{"compound": "tetragonal SrMg2InGe", "space_group": "I4mm, #107", "method": "BEEF-vdW", "mean atomic volume [Å3/atom]": 26.4}
{"compound": "orthorhombic BaPdBi2", "space_group": "Cmmm, #65", "method": "r2SCAN+rVV10", "lightness (L*)": 74, "CIE 1976 a* coordinate": 2, "CIELAB b*": 6, "CIELAB chroma": 6}
{"compound": "orthorhombic AlB2N3", "space_group": "Imm2, #44", "method": "DFT-HSE06", "computed E_gap [eV]": 4.43}
{"compound": "monoclinic ordered In0.25Al0.5Ga0.25P0.75Sb0.25", "space_group": "Pm, #6", "method": "DFT-HSE06", "E_f [eV/atom]": -0.41}
{"compound": "monoclinic C5H11NO5", "space_group": "Cc, #9", "system": "pressure: 4 GPa", "method": "HSE06+D3", "computed E_gap [eV]": 6.78}
{"compound": "tetragonal TaNi4Al5", "space_group": "P4/mmm, #123", "method": "DFT-r2SCAN", "ρλ product along the least favorable axis [×10⁻¹⁶ Ω m²]": 19.8}
{"compound": "orthorhombic Fe6RhPd5", "space_group": "Immm, #71", "method": "r2SCAN + spin-orbit coupling", "spin magnetization [T]": 1.53}
{"compound": "orthorhombic ScRuPdZn", "space_group": "Pmmm, #47", "method": "DFT-r2SCAN", "ρλ product along the least favorable axis [×10⁻¹⁶ Ω m²]": 20.9}
{"compound": "trigonal KLiSnF6", "space_group": "P-31c, #163", "method": "r2SCAN + spin-orbit coupling", "spin splitting ΔEVB [meV]": 0.00, "valence-band spin-splitting strength αv [eV Å]": 0.00, "spin-splitting energy ΔE (CB) [meV]": 0.00, "SOC-induced spin-splitting parameter α (conduction band) [eV Å]": 0.00}
{"compound": "tetragonal Sc4Sb2N", "space_group": "I4/mmm, #139", "method": "DFT-r2SCAN", "remark": "metallic, and in good metals electrons carry most of the heat", "K/G": 1.94, "speed of sound (longitudinal) [km/s]": 5.49, "transverse wave speed cT [km/s]": 3.03, "average acoustic velocity [km/s]": 3.38, "Debye temperature θD [K]": 370, "theoretical minimum κL [W m-1 K-1]": 0.87}
{"compound": "orthorhombic SmFeC2", "space_group": "Amm2, #38", "method": "DFT-r2SCAN", "zz component of the Fe electric-field-gradient tensor in its principal axis system [×10²¹ V/m²]": -4.46, "asymmetry parameter of the electric field gradient at Fe": 0.34, "zz component of the C electric-field-gradient tensor in its principal axis system [×10²¹ V/m²]": 2.30, "asymmetry parameter of the electric field gradient at C": 0.61}
{"compound": "tetragonal CaSb3O4Br3", "space_group": "I4mm, #107", "method": "r2SCAN+rVV10", "energy separation ΔE to the next valence band [eV]": 0.62}
{"compound": "rhombohedral La4Ti3O12(0001) covered by cubic Au(111)", "method": "r2SCAN+rVV10", "d_min (film–substrate) [Å]": 2.77, "interfacial dipole [eV]": 1.61}
{"compound": "tetragonal AgIn5", "space_group": "P4/mmm, #123", "method": "DFT-r2SCAN", "width of the hyperbolic region [eV]": 0.00, "interband ε2 averaged over 800–2500 nm": 51}
{"compound": "CaSc2Pd4Ga", "space_group": "R-3m", "method": "DFT-r2SCAN", "Drude plasma frequency [eV]": 4.49, "root mean square (RMS) electron velocity on the Fermi surface [×10⁵ m/s]": 4.75, "ρ0λ product [×10⁻¹⁶ Ω m²]": 12.5, "minimum plasma frequency [eV]": 4.40, "Drude plasma energy (maximum over directions) [eV]": 4.68, "product of bulk resistivity and mean free path (ρ0λ) along the optimal axis [×10⁻¹⁶ Ω m²]": 11.8}
{"compound": "monoclinic LiYI4", "space_group": "C2/m, #12", "method": "r2SCAN+D3(BJ)", "lowest zone-center optical phonon frequency (negative if imaginary) [cm^-1]": 46.76}